DFT results

WMoS4 (P-3m1, No. 164), S interstitial, at the allowed chemical potentials that minimize its formation energy
functional: r2SCAN+rVV10 with HSE06 band edges
remark: further charges may be stable
defect formation energy E^f for a mid-gap Fermi level: 2.65 eV

SrNb2O4 (Pbcm, No. 57), N on the O site, site 8e, (x, y, z) = (0.01, 0.14, 0.5), μ limit with the lowest defect E_form
functional: r2SCAN with HSE06 band edges
defect formation energy E^f for a mid-gap Fermi level: 0.41 eV

wurtzite ZnO, In on the Zn site, at the allowed chemical potentials that minimize its formation energy
functional: r2SCAN with HSE06 band edges
remark: further charges may be stable
defect formation energy E^f for a mid-gap Fermi level: -0.65 eV

Mg2TiO4 (P4122), Cl on O's site, site 8d at 0.03 0.26 0.75, in the growth that favours it most
functional: r2SCAN with HSE06 band edges
remark: further charges may be stable
defect formation energy E^f for a mid-gap Fermi level: -0.11 eV

CoSbS3 (Pnma), Co on Sb's site, in the growth that favours it most
functional: r2SCAN with HSE06 band edges
defect formation energy E^f for a mid-gap Fermi level: 1.13 eV

Ga3AlSb4 (P-43m), Ga vacancy, in the growth that favours it most
functional: r2SCAN+rVV10 with HSE06 band edges
remark: further charges may be stable
defect formation energy E^f for a mid-gap Fermi level: 1.85 eV

In3AlN4 (Cm, No. 8), Mg on the Al site, assuming phase equilibrium with the bulk decomposition products
functional: r2SCAN with HSE06 band edges
defect formation energy E^f for a mid-gap Fermi level: 0.59 eV

Si2(CN2)N2 (Aea2), Si vacancy, in equilibrium with the phases into which the crystal would decompose
functional: r2SCAN with HSE06 band edges
defect formation energy E^f for a mid-gap Fermi level: 6.22 eV

NaVO2F2 (P21, No. 4), O antisite on the F site, 2a site, fractional coordinates 0.12, 1.0, 0.89, growth limit where the defect forms most readily
functional: r2SCAN with HSE06 band edges
defect formation energy E^f for a mid-gap Fermi level: 1.41 eV

CaSn(BO3)2 (R-3, No. 148), F on the O site, at the allowed chemical potentials that minimize its formation energy
functional: r2SCAN with HSE06 band edges
defect formation energy E^f for a mid-gap Fermi level: 0.94 eV

YCuTe2 (P3m1, No. 156), H at an interstitial site, at the allowed chemical potentials that minimize its formation energy
functional: r2SCAN+rVV10 with HSE06 band edges
defect formation energy E^f for a mid-gap Fermi level: 1.45 eV

Ba2Sn (Pnma, No. 62), Y on the Ba site, Wyckoff position 4c at (0.15, 0.25, 0.58), growth conditions giving the defect its lowest formation energy
functional: r2SCAN with HSE06 band edges
remark: further charges may be stable
defect formation energy E^f for a mid-gap Fermi level: 0.05 eV

LiN3 (C2/m, No. 12), P on the N site, Wyckoff 2d, x = 0, y = 0.5, z = 0.5, chemical potentials from the competing phases the host would decompose into
functional: r2SCAN with HSE06 band edges
defect formation energy E^f for a mid-gap Fermi level: 5.06 eV

Li2CaGeO4 (I-42m, No. 121), Ni on the Li site, at the allowed chemical potentials that minimize its formation energy
functional: r2SCAN with HSE06 band edges
defect formation energy E^f for a mid-gap Fermi level: 0.78 eV

GeSb4Se7 (P-3m1), Sb vacancy, site 2d at 1/3 2/3 0.15, in the growth that favours it most
functional: r2SCAN+rVV10 with HSE06 band edges
defect formation energy E^f for a mid-gap Fermi level: -0.54 eV

RbCu2VS4 (Ama2, No. 40), N on the S site, 4b site (0.25, 0.3, 0.51), under growth conditions most favorable to the defect
functional: r2SCAN with HSE06 band edges
defect formation energy E^f for a mid-gap Fermi level: 1.94 eV

Zn5Te4S (Imm2), Fe on Zn's site, site 2a at 0 0 0, in the growth that favours it most
functional: r2SCAN+rVV10 with HSE06 band edges
defect formation energy E^f for a mid-gap Fermi level: 0.20 eV

Be2Sn2As3P (C2, No. 5), Al on the Sn site, at the allowed chemical potentials that minimize its formation energy
functional: r2SCAN with HSE06 band edges
defect formation energy E^f for a mid-gap Fermi level: 0.16 eV

Ca3WO6 (R-3, No. 148), F on the O site, 18f position, fractional coordinates 0.03, 0.19, 0.4, synthesis conditions most favouring the defect
functional: r2SCAN with HSE06 band edges
remark: further charges may be stable
defect formation energy E^f for a mid-gap Fermi level: -0.55 eV

AgCu2PSe4 (I-42m, No. 121), Tb on the Ag site, at the allowed chemical potentials that minimize its formation energy
functional: r2SCAN with HSE06 band edges
remark: further charges may be stable
defect formation energy E^f for a mid-gap Fermi level: 2.44 eV

CuAu-ordered CuInS2, F on the S site, at the allowed chemical potentials that minimize its formation energy
functional: r2SCAN with HSE06 band edges
remark: further charges may be stable
defect formation energy E^f for a mid-gap Fermi level: 0.87 eV

Li4UO5 (I4/m, No. 87), O interstitial, at the allowed chemical potentials that minimize its formation energy
functional: r2SCAN with HSE06 band edges
defect formation energy E^f for a mid-gap Fermi level: 2.37 eV

Ba2TiS4 (P21/m), S vacancy, site 4f at -0.01 0.01 0.72, in the growth that favours it most
functional: r2SCAN+rVV10 with HSE06 band edges
remark: further charges may be stable
defect formation energy E^f for a mid-gap Fermi level: 1.92 eV

YSc3Se6 (P21/m, No. 11), Zr on the Y site, at the allowed chemical potentials that minimize its formation energy
functional: r2SCAN with HSE06 band edges
defect formation energy E^f for a mid-gap Fermi level: 0.31 eV

CsAu2F7 (C2/c, No. 15), S on the F site, site 4e, (x, y, z) = (0, 0.68, 0.25), μ limit with the lowest defect E_form
functional: r2SCAN with HSE06 band edges
defect formation energy E^f for a mid-gap Fermi level: 4.70 eV

Sr3Si2As4 (C2/c, No. 15), S on the As site, 8f position, fractional coordinates 0.24, 0.43, 0.25, synthesis conditions most favouring the defect
functional: r2SCAN+rVV10 with HSE06 band edges
defect formation energy E^f for a mid-gap Fermi level: 0.64 eV

Ga2SbAs (I-42d, No. 122), Mg on the Ga site, at the allowed chemical potentials that minimize its formation energy
functional: r2SCAN+rVV10 with HSE06 band edges
defect formation energy E^f for a mid-gap Fermi level: 0.44 eV

Cu2AlBSe4 (I-4, No. 82), Be on the B site, at the allowed chemical potentials that minimize its formation energy
functional: r2SCAN with HSE06 band edges
defect formation energy E^f for a mid-gap Fermi level: -0.68 eV

y-Y2Si2O7, Mg on the Y site, at the allowed chemical potentials that minimize its formation energy
functional: r2SCAN with HSE06 band edges
remark: further charges may be stable
defect formation energy E^f for a mid-gap Fermi level: 0.47 eV

wurtz-kesterite Ag2CdSnS4, Ag vacancy defect, 2a site, fractional coordinates 0.26, 0.33, 0.75, growth limit where the defect forms most readily
functional: r2SCAN+rVV10 with HSE06 band edges
defect formation energy E^f for a mid-gap Fermi level: 0.67 eV

CaCuAs (P63/mmc, No. 194), As vacancy defect, at the allowed chemical potentials that minimize its formation energy
functional: r2SCAN with HSE06 band edges
remark: further charges may be stable
defect formation energy E^f for a mid-gap Fermi level: 2.77 eV

beta-HfMo2O8 (C2/c, No. 15), H at an interstitial site, at the allowed chemical potentials that minimize its formation energy
functional: r2SCAN with HSE06 band edges
defect formation energy E^f for a mid-gap Fermi level: -0.24 eV